Simulation summary

At the r2SCAN meta-GGA level, Br₅Cs₂Ni (I4mm, no. 107) shows a volume of the conventional unit cell of 605.8 Å³ and a number of atoms in the cell of 16.